{"compound": "MnNi12Sb3", "space_group": "P4/mmm", "method": "r²SCAN", "occupation n_5p per Sb atom": 3.6, "occupied Sb 5p band center relative to the Fermi level [eV]": -5.51}
{"compound": "C8H11N3O4", "space_group": "P21", "method": "r²SCAN+rVV10", "occupation n_2p per C atom": 2.5, "carbon 2p band centre (filled states only, valence band top at zero) [eV]": -6.07, "occupation n_1s per H atom": 0.6, "hydrogen 1s band centre (filled states only, valence band top at zero) [eV]": -7.30, "occupation n_2p per O atom": 4.7, "oxygen 2p band centre (filled states only, valence band top at zero) [eV]": -4.35}
{"compound": "ordered ScMg1.5Zn1.5", "space_group": "R3m", "method": "r²SCAN", "occupation n_3d per Sc atom": 2.5, "occupied Sc 3d band center relative to the Fermi level [eV]": -1.59, "occupation n_3d per Zn atom": 10, "occupied Zn 3d band center relative to the Fermi level [eV]": -7.46}
{"compound": "Sr10Fe10O27", "space_group": "Pmm2", "method": "r²SCAN+U", "occupation n_3d per Fe atom": 5.7, "occupied Fe 3d band center relative to the Fermi level [eV]": -5.77, "occupation n_2p per O atom": 5.2, "occupied O 2p band center relative to the Fermi level [eV]": -2.89}
{"compound": "C10H8N8Pt", "space_group": "C2/c", "method": "r²SCAN+rVV10", "occupation n_1s per H atom": 0.7, "hydrogen 1s band centre (filled states only, valence band top at zero) [eV]": -6.41}
{"compound": "Hf2WSi2", "space_group": "P4/mbm", "method": "r²SCAN", "occupation n_5d per Hf atom": 3.2, "occupied Hf 5d band center relative to the Fermi level [eV]": -2.95, "occupation n_5d per W atom": 5.1, "occupied W 5d band center relative to the Fermi level [eV]": -2.30, "occupation n_3p per Si atom": 2.9, "occupied Si 3p band center relative to the Fermi level [eV]": -4.01}
{"compound": "Ca2Ni3Ga", "space_group": "P63/mmc", "method": "r²SCAN", "occupation n_3d per Ni atom": 9.0, "occupied Ni 3d band center relative to the Fermi level [eV]": -1.62, "occupation n_4s per Ga atom": 1.5, "occupied Ga 4s band center relative to the Fermi level [eV]": -6.79, "occupation n_4p per Ga atom": 2.8, "occupied Ga 4p band center relative to the Fermi level [eV]": -2.85}
{"compound": "Ba4Y2Cu6O13 (YBCO6.5)", "space_group": "Fmmm", "method": "r²SCAN+U", "occupation n_2p per O atom": 5.2, "oxygen 2p band centre (filled states only, valence band top at zero) [eV]": -2.40}
{"compound": "Sc11Sb3O24", "space_group": "P1", "method": "r²SCAN", "occupation n_3d per Sc atom": 1.2, "scandium 3d band centre (filled states only, valence band top at zero) [eV]": -2.32, "occupation n_5s per Sb atom": 0.7, "antimony 5s band centre (filled states only, valence band top at zero) [eV]": -7.63, "occupation n_5p per Sb atom": 1.0, "antimony 5p band centre (filled states only, valence band top at zero) [eV]": -4.44}
{"compound": "CaHgCl2", "space_group": "R-3m", "method": "r²SCAN+rVV10", "occupation n_5d per Hg atom": 10, "mercury 5d band centre (filled states only, valence band top at zero) [eV]": -4.28, "occupation n_3p per Cl atom": 5.7, "chlorine 3p band centre (filled states only, valence band top at zero) [eV]": -3.58}
{"compound": "AgCuAl2Te4", "space_group": "I-4", "method": "r²SCAN+rVV10", "occupation n_4d per Ag atom": 9.9, "silver 4d band centre (filled states only, valence band top at zero) [eV]": -3.97, "occupation n_3d per Cu atom": 9.9, "copper 3d band centre (filled states only, valence band top at zero) [eV]": -1.88, "occupation n_3p per Al atom": 1.8, "occupation n_5s per Te atom": 1.7}
{"compound": "WPd6Ga", "space_group": "P4/mmm", "method": "r²SCAN", "occupation n_4p per Ga atom": 2.0, "occupied Ga 4p band center relative to the Fermi level [eV]": -4.15}
{"compound": "ordered Cs0.8Rb0.2At", "space_group": "Immm", "method": "r²SCAN+rVV10", "occupation n_5p per Cs atom": 6.0, "cesium 5p band centre (filled states only, valence band top at zero) [eV]": -7.21, "occupation n_4p per Rb atom": 6.0, "rubidium 4p band centre (filled states only, valence band top at zero) [eV]": -9.86, "occupation n_6p per At atom": 5.7, "astatine 6p band centre (filled states only, valence band top at zero) [eV]": -0.40}
{"compound": "AgMnS2", "space_group": "C2/m", "method": "r²SCAN", "occupation n_4d per Ag atom": 9.8, "occupied Ag 4d band center relative to the Fermi level [eV]": -4.23, "occupation n_3d per Mn atom": 5.2, "occupied Mn 3d band center relative to the Fermi level [eV]": -3.57, "occupation n_3p per S atom": 4.8, "occupied S 3p band center relative to the Fermi level [eV]": -3.69}
{"compound": "CaRh6Sn3Si", "space_group": "P-6m2", "method": "r²SCAN", "occupation n_3p per Si atom": 2.6, "occupied Si 3p band center relative to the Fermi level [eV]": -4.39}
{"compound": "CsKHfO3", "space_group": "Cmcm", "method": "r²SCAN", "occupation n_5p per Cs atom": 5.9, "cesium 5p band centre (filled states only, valence band top at zero) [eV]": -7.46, "occupation n_3p per K atom": 6.0, "potassium 3p band centre (filled states only, valence band top at zero) [eV]": -11.75, "occupation n_5d per Hf atom": 1.9, "hafnium 5d band centre (filled states only, valence band top at zero) [eV]": -2.11}